DFT results

r2SCAN+rVV10 run on CsTaS3 (#36) finished: ρ = 4.89 g/cm3, energy relative to the most stable decomposition products = -42 meV atom⁻¹, atomisation energy per atom = 5.04 eV atom⁻¹
r2SCAN+rVV10 run on amorphous Ge28Si17Te29Se26 (remark: a learned potential made the glass) finished: mass density = 4.53 g/cm3